DFT results

According to PET-MAD-S 1.6+D3(BJ) (machine-learned potential), GeSi4C7 (space group P-6, hexagonal) (remark: doubtful: it relaxed to a cell whose proportions differ from the given one's by over 8%) has a unit cell volume of 165.5 Å³, a number of atoms in the cell of 12 and a volume per atom of 13.79 Å³.

At the PBEsol level, TaRh2Al5 (space group Cm, monoclinic) shows a unit cell volume (Z = 2) of 237.8 Å³.